DFT results

alpha-quartz SiO2 (space group P3221), Sn on Si's site next to a vacancy of Si by HSE06 (remark: Sn_Si–v_Si(0) may not be converged; Sn_Si–v_Si can rearrange into a lower defect) -> total magnetic moment in charge state 0 0 μB
LiFeI4 (space group P-42c, no. 112) by r2SCAN+U+rVV10 -> largest sphere-integrated spin magnetisation 3.84 μB, mean spin-splitting energy over the uppermost 1 eV of the occupied bands 0.046 eV, average spin splitting within 1 eV above the conduction band minimum 0.012 eV, energy change from the most favourable altermagnetic order to the most favourable competing order 0.8 meV per magnetic atom
NiCoP2O7 (nickel cobalt pyrophosphate) (space group C2, no. 5) by r2SCAN+U and HSE06 -> maximum longitudinal piezoelectric coefficient e33* 0.37 C m⁻², largest longitudinal piezoelectric modulus d 7.7 pC/N, largest piezoelectric shear constant d 23.0 pC/N, magnitude of the hydrostatic piezoelectric coefficient dh 0.3 pC/N, maximum g33 over all directions 79.0 mV m/N, max. thickness-mode k² 0.7 %
Ta2WCo9 (space group P4/mmm, no. 123) by r2SCAN -> free-carrier plasma frequency 3.41 eV, Fermi-surface rms average of vF 3.26 ×10⁵ m/s, ρλ 16.8 ×10⁻¹⁶ Ω m², smallest intraband plasma frequency 3.09 eV, ωp,max 3.56 eV, product of bulk resistivity and mean free path (ρ0λ) along the optimal axis 14.7 ×10⁻¹⁶ Ω m²
Ti2NbSnN (space group Cmcm, no. 63) by r2SCAN -> DOS at the Fermi level (SOC included) 0.58 per eV per atom
K2CePaSe4 (space group P2/m, no. 10) by r2SCAN+rVV10 -> mean K Bader volume 21.4 Å^3, mean Ce Bader volume 21.8 Å^3, mean Pa Bader volume 23.2 Å^3, mean Se Bader volume 38.8 Å^3
La6OsCl10 (space group P-1, no. 2) by r2SCAN+rVV10 shifted to the HSE06 gap -> calculated optical absorption onset relative to Eg 0.09 eV, direct absorption onset at α = 10 μm⁻¹ 0.85 eV, direct-transition absorption coefficient α(589 nm) 15 per μm, ideal solar cell efficiency η (thickness L = 0.5 μm, direct absorption) 18.4 %
LuAg5F8 (space group I-4) by r2SCAN -> number of electrons in occupied 4d states per Ag atom 9.9, centroid of the occupied Ag 4d PDOS (E_VBM = 0) -1.30 eV, number of electrons in occupied 5d states per Lu atom 1.0, centroid of the occupied Lu 5d PDOS (E_VBM = 0) -4.69 eV, number of electrons in occupied 4f states per Lu atom 14, centroid of the occupied Lu 4f PDOS (E_VBM = 0) -2.13 eV